Simulation summary

According to the study of a defect (r2SCAN, along one configuration coordinate), Li on the Mg site in tetragonal CuMg8Zn6AlTe16 (I-42m) has a room-temperature linewidth of the acceptor emission band of 0.23 eV and a defect Huang-Rhys factor S of 6.0.